AgZr2(PO4)3 in R-3c, #167
functional: HSE06 hybrid DFT
high-frequency dielectric constant: 2.88
real part of the refractive index: 1.70
Δn: 0.033
R (below E_g): 0.067
electronic contribution to the polarizability: 23.8 Å³ per formula unit

GeS2 in I-42d, #122
functional: DFT-LDA
remark: doubtful: it relaxed to a cell whose proportions differ from the given one's by over 8%
calculated electronic band gap: 2.02 eV
measured: GeS2 (amorphous): optical gap 3.2 eV (298 K, approximate)

Eu3InO in Pm-3m, #221
functional: r2SCAN+rVV10
unscreened Drude plasma frequency ħω_p: 2.67 eV
lowest plasmon frequency: 8.72 eV
solar absorptance at zero transmittance: 54 %
light transmittance τ_v of a 10 nm layer: 33 %
average interband contribution to Im(ε) in the 800–2500 nm range: 15

Cu2InGaS4 in I-4, #82
functional: r2SCAN meta-GGA
average self-force constant of Cu: 59 N/m
average self-force constant of In: 159 N/m
average self-force constant of Ga: 171 N/m
average self-force constant of S: 154 N/m

C4H5AgN2 in P21/c, #14
functional: r2SCAN+rVV10
number of 4d electrons per silver atom in filled states: 9.7
mean energy of the filled silver 4d states measured from the valence band edge: -2.68 eV
number of 2p electrons per carbon atom in filled states: 2.8
mean energy of the filled carbon 2p states measured from the valence band edge: -5.10 eV
number of 2p electrons per nitrogen atom in filled states: 3.7
mean energy of the filled nitrogen 2p states measured from the valence band edge: -4.66 eV

Gd6NiTe2 in P-62m, #189
functional: r2SCAN+rVV10
mean phonon frequency ⟨ω⟩ for Gd atoms: 89 cm-1
mean phonon frequency ⟨ω⟩ for Ni atoms: 113 cm-1
mean phonon frequency ⟨ω⟩ for Te atoms: 106 cm-1

KNa2BN2 in I4/mmm, #139, holes
functional: r2SCAN + spin-orbit coupling
Seebeck coefficient S at T = 300 K and doping concentration 1e+18 cm⁻³: 762 μV/K
Seebeck coefficient S at T = 300 K and doping concentration 1e+19 cm⁻³: 564 μV/K
Seebeck coefficient S at T = 300 K and doping concentration 1e+20 cm⁻³: 366 μV/K
Seebeck coefficient S at T = 300 K and doping concentration 1e+21 cm⁻³: 174 μV/K

BaSeF in C2/m, #12
functional: HSE06 hybrid DFT
calculated electronic band gap: 2.94 eV